Simulation summary

[r2SCAN+rVV10] Rb2MnSiS4 in Fddd: E_f = -1.3 eV/atom
[r2SCAN+U and HSE06] Bi2FeSnO6 in P21/c: low-frequency dielectric constant = 86